Compound  Space group  Case  Method  Remark  Result
TlHP2O7  P21/c  p-type conduction  r2SCAN + spin-orbit coupling  The holes are so heavy that they may hop rather than move in bands, which the calculation assumes  Seebeck coefficient at 300 K (doping 1e+18 per cm³) 771 μV/K; Seebeck coefficient at 300 K (doping 1e+19 per cm³) 573 μV/K; Seebeck coefficient at 300 K (doping 1e+20 per cm³) 374 μV/K; Seebeck coefficient at 300 K (doping 1e+21 per cm³) 172 μV/K
SrAuSn  C2/m  -  r2SCAN meta-GGA  -  mean interband ε2 from 800 to 2500 nm 20
RbScTi2O6  R-3  -  PBE0, of the electrons alone, at long wavelengths  -  birefringence 0.432; refractive index 1.806
RhPd3B2  C2/m  -  r2SCAN meta-GGA  -  mean Bader basin volume (Rh) 14.9 Å³; mean Bader basin volume (Pd) 15.6 Å³; mean Bader basin volume (B) 6.6 Å³